Simulation summary

monoclinic In2YLa6 (C2/m, #12) / r2SCAN / second-order elastic constant C11: 48.8 GPa / second-order elastic constant C12: 23.0 GPa / second-order elastic constant C13: 23.3 GPa / second-order elastic constant C22: 52.4 GPa / second-order elastic constant C23: 30.6 GPa / second-order elastic constant C33: 54.4 GPa
tetragonal Ir2YSi2 (P4/nmm, #129), (001) slab, half a plane of Y termination above Ir / r2SCAN / electron work function: 3.00 eV
triclinic AlI4 (P-1, #2) / r2SCAN+rVV10 / energy above the convex hull: 24 meV/atom / cohesive energy: 2.48 eV atom⁻¹ / crystallographic density D_x: 4.13 g cm⁻³ / formation energy per atom including spin-orbit coupling: -0.550 eV atom⁻¹
hexagonal V2Rb3Br9 (P6_3/mmc, #194), (0001) slab, Rb termination above 3 Br / r2SCAN+U+rVV10 / γ_surf: 0.17 J m-2
CaAl2Si2-type BaCd2As2 (P-3m1), Cd on As's site / r2SCAN+rVV10 with HSE06 band edges (remark: further charges may be stable) / charge-state transition level (+3/+2) referenced to the VBM: 0.01 eV / charge-state transition level (+3/+2) under the CBM: 0.97 eV / charge-state transition level (+2/+1) referenced to the VBM: 0.26 eV / charge-state transition level (+2/+1) under the CBM: 0.73 eV / charge-state transition level (+1/0) referenced to the VBM: 0.49 eV / charge-state transition level (+1/0) under the CBM: 0.49 eV
tetragonal Cr2AgYO8 (I-4, #82) / r2SCAN / second-order elastic constant C11: 163 GPa / second-order elastic constant C12: 79.2 GPa / second-order elastic constant C13: 77.8 GPa / second-order elastic constant C33: 149 GPa / second-order elastic constant C44: 38.1 GPa / second-order elastic constant C66: 47.4 GPa
tetragonal Ti2Sr2O5Cl2 (I4/mmm, #139) / r2SCAN+rVV10 / volume: 16.3 A^3/atom
zircon-type TaBO4 / r2SCAN / depth of the electron polaron state below the conduction band minimum: 0.87 eV / self-trapping energy E_ST for electrons: 0.31 eV / B-centered electron polaron level depth: 0.00 eV
orthorhombic AgLa2Si3 (Imm2, #44) / r2SCAN / real part of the relative permittivity at 633 nm: 1.9 / imaginary part of the dielectric function at 633 nm: 18
β-Ti4Bi2O11, (40-3) slab, O termination above O and O / r2SCAN / surface relaxation Δz of the outer O atoms (relative to the slab center, outward positive): 0.07 Å
PbAl2TiO6 (C2/c) / vdW-DF-C09 / hole effective mass (harmonic mean over directions): 1.452 m_e
MnP-type PtGe, (011) slab, Ge termination above Pt / r2SCAN / surface relaxation Δz of the outer Ge atoms (relative to the slab center, outward positive): -0.03 Å
orthorhombic Al5IrNiLa (Imm2, #44) / r2SCAN / ρ × λ (worst axis): 24.6 ×10⁻¹⁶ Ω m²
tetragonal WTaSi4 (P4/mmm, #123) / r2SCAN / formation energy per atom: -0.35 eV atom⁻¹
Cr3CoIr4 (I4/mmm) / r2SCAN / average Bader volume of Cr: 9.3 Å3 / average Bader volume of Co: 10.0 Å3 / average Bader volume of Ir: 17.1 Å3
monoclinic Ba2GeAs2 (P2_1/c, #14), mobile holes (h⁺) / r2SCAN + SOC (remark: The undoped crystal's own electrons and holes change the coefficient by 10 μV/K or more up to 10¹⁸ per cm³ at 600 K and up to 10¹⁹ at 900 K, and the second set's often at heavier doping and lower temperature too. Those values, of which some even have their sign reversed, hang on the gap, and on giving electrons and holes the same relaxation time. r2SCAN usually makes a gap too narrow. HSE06 gives these bands a gap of 0.91 eV) / max. power factor/τ (Seebeck magnitude ≥ 100 μV/K, T = 300 K): 4.3 ×10¹⁰ W/(m K² s)